Computed values

Calculations on Pd2PtAu (R3m, #160) with DFT (r2SCAN) yield an unscreened plasma energy of the conduction electrons of 5.59 eV, a minimum Drude plasma frequency over polarization directions of 3.91 eV, a lowest plasmon energy of 23.29 eV, a −Re(ε)/Im(ε) at a wavelength of 633 nm of 0.61, a solar-weighted absorptance of an optically thick sample of 28 % and a luminous transmittance T_lum for a 10 nm thin film of 21 %.
With DFT (r2SCAN), we obtain for HfTiGe2O8 (Pmmm) a ρ of 6.619 g cm⁻³, an average nearest-neighbor distance ⟨dNN⟩ of 1.920 angstrom, a unit-cell parameter a of 2.972 angstrom, a lattice parameter b of 6.453 angstrom, a cell length c of 6.535 angstrom and an avg. NN distance at the Ti site (6 neighbors) of 1.983 angstrom.
Calculations on Rb2NdYS4 (P2/m, #10) with r²SCAN+rVV10 (remark: 4f levels left out) yield a distance to the convex hull of 5 meV per atom and a ρ of 3.94 g cm⁻³.
With r²SCAN+rVV10, we obtain for CaAl2Si2-type BaCd2As2 (for T = 300 K) a heat-carrier mean free path (median) of 56 nm, a median phonon group velocity (heat-carrying modes) of 1.9 km/s and a τ_median of heat-conducting phonons of 29 ps.
With hybrid DFT (HSE06), we obtain for Cd5STe4 (R3m, #160) (-1.6% axial strain in the [1-100] direction) (remark: without LO-TO splitting) a highest-frequency Γ mode without LO–TO splitting of 269 cm-1.
With the study of a magnetic slab (r²SCAN), we obtain for RuOs2O6 (P42/mnm, #136) (face: (1 1 0)) a theoretical surface Eg for one spin channel of a metallic magnet of 0.00 eV.
With DFT (r2SCAN), we obtain for BaY(BO3)2 (R-3) a 5d-projected local density of states at the Fermi level per eV per barium atom of 0.084, a 4d-projected local density of states at the Fermi level per eV per yttrium atom of 0.10, a 2p-projected local density of states at the Fermi level per eV per boron atom of 0.004 and a 2p-projected local density of states at the Fermi level per eV per oxygen atom of 0.88.
Calculations on Mg3CdCl8 (R-3m, #166) with r²SCAN+rVV10 yield a magnesium electric field gradient (Vzz) of 0.31 ×10²¹ V/m², a quadrupole asymmetry parameter for magnesium of 0.58, an absolute value of the nuclear quadrupole coupling constant of magnesium of 1.49 MHz, a highest ν_NQR(Mg) of 0.421 MHz, a cadmium electric field gradient (Vzz) of 2.35 ×10²¹ V/m² and a quadrupole asymmetry parameter for cadmium of 0.00.